When La2MgRu2 (space group C2/c) is calculated with r2SCAN meta-GGA, the unscreened Drude plasma frequency ħω_p is 1.65 eV, the smallest principal value of unscreened ħω_p is 1.39 eV, the energy of the lowest plasmon mode is 13.33 eV, the solar-weighted absorptance of an optically thick sample is 46 %, the luminous transmittance of a 10 nm thick film is 20 % and the energy width ΔE of the hyperbolic window is 0.00 eV.
We ran r2SCAN+rVV10 on Cl8 Li2 Os1 Rb1 (space group P$\bar{1}$, triclinic) and found that its electron effective mass at 3° from the c axis is 33 mₑ.
When Cl3 Cs1 Rb2 (space group P$\bar{3}$m1, trigonal) is calculated with r2SCAN+rVV10, the NN Rb–Cl separation is 3.29 Å and the NN Cs–Cl separation is 3.44 Å.
We ran HSE06 hybrid DFT on O8 P2 Tl1 U1 (space group P$\bar{3}$m1, trigonal) and found that its calculated direct band gap is 3.87 eV.
When Mg1 O6 Ti2 V1 (space group R3, rhombohedral) (at T = 300 K) is calculated with r2SCAN+U, the lattice contribution to the thermal conductivity is 12 W/mK, the isotopically pure lattice thermal conductivity is 12 W/mK, the lattice thermal conductivity including grain-boundary scattering (100 nm grains) is 8.0 W/mK, the lattice thermal diffusivity is 4.1 mm²/s, the volumetric heat capacity at constant volume is 3.00 MJ/(m³ K) and the heat-capacity-weighted mean anharmonic linewidth relative to frequency (%) is 1.3.
We ran r2SCAN meta-GGA on Al2 Ir3 Mn1 (space group P$\bar{3}$m1, trigonal) and found that its elastic modulus c$_{11}$ is 424 GPa, its elastic modulus c$_{12}$ is 163 GPa, its elastic modulus c$_{13}$ is 139 GPa, its elastic modulus c$_{33}$ is 438 GPa, its elastic modulus c$_{44}$ is 125 GPa and its elastic modulus c$_{14}$ is -23.7 GPa.
When Na$_2$Zn$_2$(C$_2$O$_4$)$_3$·2H$_2$O (space group P2$_1$/c, monoclinic) is calculated with r2SCAN+rVV10 shifted to the HSE06 gap, the n$_∞$ is 1.58, the ε$_∞$ is 2.50, the refractive index at a wavelength of 589 nm is 1.60, the birefringence Δn at long wavelengths is 0.131, the birefringence at a wavelength of 589 nm is 0.138 and the Abbe number is 53.
When Cl6 Cu2 K1 Mn1 (space group C2/c, monoclinic) is calculated with r2SCAN+U+rVV10, the partial DOS of Cu 3d states at E$_F$ per eV and Cu atom is 2.21, the partial DOS of Mn 3d states at E$_F$ per eV and Mn atom is 0.099 and the partial DOS of Cl 3p states at E$_F$ per eV and Cl atom is 0.34.
We ran HSEsol on Cd1 La3 O4 (space group Pm$\bar{3}$m, cubic) and found that its DOS within ~0.4 eV of E$_F$ is 0.285 states/eV per atom.
We ran r2SCAN meta-GGA on Cu15 La2 Pd2 (space group R$\bar{3}$m, rhombohedral) and found that its ρλ along the worst axis is 23.9 ×10⁻¹⁶ Ω m².
We ran r2SCAN shifted to the HSE06 gap on CaB9N (space group R-3m) and found that its calculated offset of the absorption onset above the band gap is 0.59 eV, its direct-transition absorption onset at α = 10 × 10⁴ cm⁻¹ is 3.47 eV, its direct optical absorption coefficient α at λ = 589 nm is 1.0 per μm and its ideal solar cell efficiency for a 0.5 μm thick absorber with direct absorption only is 21.2 %.
We ran r2SCAN+rVV10 on Br5 La1 Na1 Rb1 (space group C2/c, monoclinic) and found that its band center ε_4p − E$_{VBM}$ of occupied Br states is -0.94 eV.
When Fe1 In2 O4 (space group I4$_1$/amd, tetragonal) is calculated with r2SCAN+U, the square root of the per-axis mean-square displacement (MSD) of Fe at 0 K is 0.046 Å, the square root of the per-axis mean-square displacement (MSD) of In at 0 K is 0.033 Å and the square root of the per-axis mean-square displacement (MSD) of O at 0 K is 0.054 Å.
When C$_{15}$H$_{14}$CoN$_2$O$_4$ (space group P$\bar{1}$, triclinic) is calculated with r2SCAN+rVV10, the formation energy relative to the convex hull is 168 meV/atom, the crystal binding energy relative to isolated atoms is 5.11 eV per atom and the calculated density is 1.69 g/cc.
When SnNb3Se6 (space group P6322) is calculated with r2SCAN meta-GGA, the Fermi-level density of states is 0.35 per eV per atom.
We ran r2SCAN meta-GGA on La4 O7 Pd1 (space group C2/m, monoclinic) and found that its elastic modulus c$_{44}$ is 40.0 GPa, its elastic modulus c$_{55}$ is 57.3 GPa, its elastic modulus c$_{66}$ is 82.1 GPa, its elastic modulus c$_{15}$ is -6.3 GPa, its elastic modulus c$_{25}$ is -6.6 GPa and its elastic modulus c$_{35}$ is 20.0 GPa.
When Ag1 Ni2 Pd1 Sc4 (space group R$\bar{3}$m, rhombohedral) is calculated with r2SCAN meta-GGA, the volume-normalized absorption cross section of a small nanosphere in water (400–700 nm) is 24 μm²/μm³ and the volume-normalized absorption cross section of a small nanosphere in water (700–1350 nm) is 9.7 μm²/μm³.
We ran HSE06 hybrid DFT on KHfH2Cl8 (space group P-1) and found that its calculated band-gap energy is 1.94 eV.
We ran HSE06 hybrid DFT on F$_\text{i}$ in non-crystalline O-Hf-Si-N (18.2 at.% Hf, 18.2 at.% Si and 18.2 at.% N, balance O) (site average at E$_F$ = E$_v$, μ from the F$_2$ molecule) (remark: this method failed its lab check in oxides; a learned potential made the glass; the carrier often lies away from the defect) and found that its formation energy in charge state 0 is -2.03 eV.
We ran HSE06 hybrid DFT on Ag1 As1 S1 Se1 (space group Pm, monoclinic) and found that its calculated band-gap energy is 0.19 eV.
We ran r2SCAN+SOC on As1 Ba3 N1 (space group C2/m, monoclinic) and found that its intrinsic electron or hole concentration at 600 K is 3.1e+14 cm⁻³ and its intrinsic electron or hole concentration at 900 K is 4.2e+16 cm⁻³.
When a (20$\bar{1}$) slab of Te4 V5 (space group C2/m, monoclinic) (top layer Te, then V) is calculated with r2SCAN meta-GGA, the work function Φ is 4.11 eV.
When Al3 Hf2 Rh1 (space group P6$_3$/mmc, hexagonal) is calculated with r2SCAN meta-GGA, the calculated band-gap energy is 0.00 eV.
We ran r2SCAN meta-GGA on IrGa3 (space group Cmcm) and found that its imaginary part of the dielectric constant due to interband transitions at 3 eV is 20 and its imaginary part of the dielectric constant due to interband transitions at 5 eV is 12.